Computed values

Formula & Symmetry & Method & Remark & Result \\
\hline
CaBe$_2$N$_2$ & I4/mcm & r²SCAN & - & cell volume V 209.6 Å³; number of atoms in the cell 20 \\
MnSn$_2$Te$_4$ & R$\bar{3}$m & r²SCAN+rVV10 & - & conventional cell volume (hexagonal axes, 21 atoms) 626.9 Å³; volume per atom 29.85 Å³ \\
B2NP & P-4m2 & GGA-PBEsol & - & volume of the conventional unit cell (Z = 1) 34.43 Å³ \\
NiPS$_3$ & C2/m & rev-vdW-DF2 & - & volume of the unit cell (20 atoms) 362.0 Å³; volume per atom 18.10 Å³ \\
ordered Hf$_{0.5}$Ti$_{0.5}$O$_2$ & I4$_1$md & PET-MAD-S 1.6 (machine-learned potential) & - & unit cell volume (24 atoms) 275.4 Å³; volume per atom 11.47 Å³ \\
PbBi$_2$TeSe$_3$ & P2/m & r²SCAN+rVV10 & - & conventional cell volume 428.9 Å³; number of formula units Z 2 \\
Sc$_3$Rh$_2$Ga$_3$Ge & P$\bar{6}$2m & r²SCAN & - & volume of the unit cell (9 atoms) 154.9 Å³; volume per atom 17.21 Å³ \\
Li3Cu4NiO8 & C2/m & r²SCAN & - & volume of the conventional unit cell (32 atoms) 289.0 Å³; volume per atom 9.030 Å³ \\
Cd5I8Br2 & C2 & GGA-PBE & - & unit cell volume (30 atoms) 2447 Å³; volume per atom 81.57 Å³ \\
PbSnO$_2$ & P4mm & DFT-LDA & - & unit cell volume 69.70 Å³; number of formula units Z 1; volume per atom 17.43 Å³ \\
Ca$_8$Pt$_7$SiF$_{48}$ & R$\bar{3}$ & r²SCAN0 & - & volume of the conventional unit cell (hexagonal axes) 2811 Å³; number of formula units Z 3 \\
SnGeSe$_4$ & P$\bar{3}$m1 & DFT-LDA & - & conventional cell volume 137.3 Å³; number of formula units Z 1 \\
Mg$_2$Cd$_2$TeSe$_3$ & P1 & HSE & - & cell volume 233.8 Å³; number of formula units Z 1 \\
VSiC$_2$ & P6$_3$mc & PET-MAD-S 1.6 (machine-learned potential) & - & conventional cell volume (8 atoms) 87.18 Å³ \\
CuPd$_2$In$_2$ & P$\bar{3}$m1 & r²SCAN & - & volume of the conventional unit cell (Z = 1) 91.02 Å³; volume per atom 18.20 Å³ \\
TaMo2WN4 & Amm2 & GGA-PBEsol & - & volume of the unit cell (16 atoms) 162.0 Å³; volume per atom 10.13 Å³ \\
ZrWRe$_2$N$_6$ & Amm2 & r²SCAN & - & cell volume (20 atoms) 230.2 Å³ \\
VNi$_4$Al & C2/m & GGA-PBEsol & doubtful: it relaxed to a cell whose proportions differ from the given one's by over 8% & unit cell volume 133.5 Å³; number of atoms in the cell 12 \\
ordered Cd$_{0.5}$Zn$_{0.5}$Te & P3m1 & PET-OMat-S+D3(BJ) (machine-learned potential) & - & cell volume (4 atoms) 125.4 Å³ \\
Bi$_2$SeS$_2$ & Pnma & r²SCAN+rVV10 & - & cell volume (20 atoms) 522.0 Å³; volume per atom 26.10 Å³ \\
Xe & Fm$\bar{3}$m & SCAN+rVV10 & - & cell volume (4 atoms) 233.5 Å³ \\
NaBaCePO$_6$ & F$\bar{4}$3m & GGA-PBEsol & - & volume of the unit cell 500.8 Å³; number of formula units Z 4 \\
WNi$_3$ & I4/mmm & r²SCAN & - & cell volume (8 atoms) 92.70 Å³ \\
WSb$_{11}$As$_{12}$Te$_{36}$ & Pm & r²SCAN+rVV10 & - & cell volume 1869 Å³; number of atoms in the cell 60 \\
Li$_4$Ba$_3$Cu$_2$S$_6$ & I4/mmm & r²SCAN & - & unit-cell volume (30 atoms) 596.7 Å³; volume per atom 19.89 Å³ \\
wurtzite GaAs & - & PET-OMAD-S (machine-learned potential) & - & volume of the unit cell 90.87 Å³; number of formula units Z 2 \\
SrSeF6 & Fm-3m & r²SCAN & - & unit cell volume (32 atoms) 659.5 Å³; volume per atom 20.61 Å³ \\
K$_7$Si$_3$C$_{32}$F$_{21}$ & P3 & r²SCAN+rVV10 & - & volume of the conventional unit cell 807.0 Å³; number of atoms in the cell 63; volume per atom 12.81 Å³ \\
CoN & F$\bar{4}$3m & r²SCAN & - & cell volume (Z = 4) 74.84 Å³; volume per atom 9.356 Å³ \\
MgSn$_5$O$_6$ & Cm & MACE-MPA-0+D3(BJ) (machine-learned potential) & - & unit cell volume 429.7 Å³; number of atoms in the cell 24; volume per atom 17.90 Å³ \\
WSi & P$\bar{6}$m2 & r²SCAN & - & unit-cell volume 29.66 Å³; number of formula units Z 1 \\
Cu$_5$GaO$_4$ & P2$_1$/c & r²SCAN & - & unit cell volume 935.2 Å³; number of formula units Z 8 \\